We ran r2SCAN meta-GGA on Cu6TaTi2 [#191] and found that its unit-cell volume is 118.9 Å³ and its number of atoms in the cell is 9.
We ran PET-OMat-S (machine-learned potential) on Nb2CrMn3Ni6 [C2/m] and found that its unit-cell volume (24 atoms) is 297.0 Å³.